## Ba2F7Mn (space group Cc)
r2SCAN+U results
cell volume V (Z = 4): 620.4 Å³

## 1T-NbTe2 (space group P-3m1)
PBE+D3(BJ) results
cell volume V (Z = 1): 75.33 Å³

## AgTeF6 (space group Fm-3m)
r2SCAN meta-GGA results
cell volume V: 636.8 Å³
number of formula units Z: 4

## FeRu3 (space group Pmm2)
MS-PBEl results
cell volume V: 50.69 Å³
number of formula units Z: 1

## BrINa4Sb2Sn2 (space group R3m)
HSE06+D3 results
cell volume V (hexagonal axes, 30 atoms): 865.8 Å³

## AuCr2LiO4 (space group Cm)
r2SCAN+U results
cell volume V: 335.0 Å³
number of formula units Z: 4

## RuSi3Sr (space group I4mm)
AM05 results
cell volume V (10 atoms): 177.4 Å³

## Pd2Te2SeS (space group Pm)
DFT-LDA results
cell volume V: 122.2 Å³
number of formula units Z: 1
volume per atom: 20.36 Å³

## Ti6BSi2 (space group P-62m)
SevenNet-0 (machine-learned potential) results
cell volume V: 132.6 Å³
number of formula units Z: 1

## A15 Cr3Ir
DFT (PBE) results
cell volume V: 101.8 Å³
number of formula units Z: 2
volume per atom: 12.73 Å³

## GeMgN2 (space group P3m1)
MACE-MPA-0 (machine-learned potential) results
cell volume V (Z = 1): 49.99 Å³

## Mg3Pd12Ti (space group P4/mmm)
r2SCAN meta-GGA results
cell volume V (16 atoms): 241.4 Å³